- hexagonal MoS2 (#194): HSE06+D3 total spin moment 0.00 μB/formula unit
- cubic BaSrFeSbO6 (#216): LDA (remark: another spin order may be lower) total spin moment 4.99 μB/formula unit
- tetragonal CuInGeS4 (#82): r2SCAN+rVV10 total spin moment 0.00 μB/formula unit
- rhombohedral Ti2MoCr (#166): r2SCAN total spin moment 0.00 μB/formula unit